Simulation summary

With r2SCAN+rVV10 with HSE06 band edges, we obtain for the cubic CaSe(100)/cubic AlSb(110) heterojunction a valence offset (film less substrate) of -1.19 eV and a conduction offset (film less substrate) of 0.105 eV.

With r²SCAN, we obtain for the (100) face of intermetallic DyMn12 (I-4m2) (outermost layer DyMn4, subsurface Mn) a work function of 4.08 eV.

Calculations on Al replacing Zr (Al_Zr) in Ba6SrZrB6O18 (R-3) with HSE (remark: further charges may be stable) yield a transition level above valence band (0/-1) of 0.79 eV and a transition level below conduction band (0/-1) of 5.09 eV.

Calculations on a H interstitial defect (H_i) in rubidium selenide Rb2Se2 (P-62m) with r2SCAN+rVV10 with HSE06 band edges (remark: further charges may be stable) yield a unpaired electrons (charge 0) of 1 and a unpaired electrons (charge -1) of 0.00.

Calculations on Ni6ZnAl5 (Cmmm) with r²SCAN yield a plasma frequency of 6.64 eV, a rms Fermi velocity of 6.80 ×10⁵ m/s, a resistivity times mean free path of 7.82 ×10⁻¹⁶ Ω m², a lowest plasma frequency of 6.37 eV, a highest plasma frequency of 6.87 eV and a resistivity times mean free path along best axis of 7.42 ×10⁻¹⁶ Ω m².

Calculations on Ni3Sn-type InTi3 with r2SCAN, from the Fermi surface yield a mean plasma frequency of 2.18 eV.

Calculations on Gd2B3C2 (Cmmm) with r²SCAN yield a field gradient Vzz (Gd) of 15.1 ×10²¹ V/m², a field gradient's asymmetry (Gd) of 0.51, a quadrupole coupling size (Gd) of 462 MHz, a highest NQR line (Gd) of 241 MHz, a field gradient Vzz (C) of -1.05 ×10²¹ V/m² and a field gradient's asymmetry (C) of 0.78.

With r2SCAN+D3(BJ), we obtain for GaPGeS (P3m1) a volume of 21.8 Å³ per atom.